We ran LDA on Sr2AuSb [P4/mmm] and found that its conventional cell volume is 112.6 Å³ and its number of atoms in the cell is 4.
When half-Heusler TaCoSn is calculated with r2SCAN, the conventional cell volume is 207.4 Å³ and the number of atoms in the cell is 12.
We ran r2SCAN on PdAg [P21/m] and found that its unit cell volume is 64.18 Å³ and its number of atoms in the cell is 4.
We ran LDA on Y2SnC [R-3m] and found that its unit-cell volume (hexagonal axes, 12 atoms) is 253.2 Å³ and its volume per atom is 21.10 Å³.
When Mg3Zn5O8 [Pm] is calculated with r2SCAN, the unit-cell volume is 189.4 Å³ and the number of formula units Z is 1.
We ran MACE-MPA-0 (machine-learned potential) on Pt2CuGa [Pmmm] and found that its cell volume (4 atoms) is 57.11 Å³.
When PtGa2Al8 [C2/m] is calculated with r2SCAN, the volume of the conventional unit cell is 378.4 Å³ and the number of formula units Z is 2.
We ran PBEsol on Mg2SnHg2S5 [R3m] and found that its unit cell volume (hexagonal axes) is 596.4 Å³ and its number of formula units Z is 3.
When PtTl [P63/mmc] is calculated with r2SCAN, the unit cell volume is 87.04 Å³ and the number of atoms in the cell is 4.
We ran r2SCAN on HfNiC [P-62m] and found that its cell volume V is 100.0 Å³ and its number of atoms in the cell is 9.
When WTaPd4 [P4/mmm] is calculated with r2SCAN, the conventional cell volume is 92.20 Å³ and the number of formula units Z is 1.
We ran LDA on Nb5Si3 (pentaniobium trisilicide) [I4/mcm] and found that its unit cell volume is 497.3 Å³, its number of formula units Z is 4 and its volume per atom is 15.54 Å³.
When ScHf2P [Pnma] is calculated with r2SCAN, the conventional cell volume (Z = 4) is 313.4 Å³.
When Si2SO3 [C2] is calculated with r2SCAN, the conventional cell volume (12 atoms) is 199.2 Å³.
We ran LDA on CaPb3 [Pm-3m] and found that its cell volume is 110.0 Å³ and its number of formula units Z is 1.
When Ba4Zr3TiO12 [I4mm] is calculated with r2SCANh, the unit-cell volume is 569.6 Å³ and the number of atoms in the cell is 40.
When LiAlS2 (lithium aluminum disulfide) [I-42d] is calculated with HSE06, the unit cell volume (16 atoms) is 317.3 Å³ and the volume per atom is 19.83 Å³.
We ran r2SCAN on Zn3STeSe [Cc] and found that its conventional cell volume is 561.2 Å³ and its number of atoms in the cell is 24.
We ran r2SCAN on ScPtP [P-6m2] and found that its cell volume (3 atoms) is 50.88 Å³.
We ran PBEsol on Sr2TiSnO6 [P4/mmm] and found that its cell volume V is 129.2 Å³ and its number of formula units Z is 1.
When CsFeO2 [P213] is calculated with r2SCAN+U, the cell volume (Z = 8) is 606.1 Å³.
When Ta2O5 (tantala) [C2/m] is calculated with rev-vdW-DF2, the volume of the conventional unit cell is 192.4 Å³ and the number of atoms in the cell is 14.
When Li2AgMnCl6 [P1] is calculated with r2SCAN+U, the volume of the conventional unit cell is 208.2 Å³ and the number of atoms in the cell is 10.
When Cs2CrF2I4 [I4/mmm] is calculated with PET-OMat-S (machine-learned potential), the unit cell volume (Z = 2) is 714.3 Å³.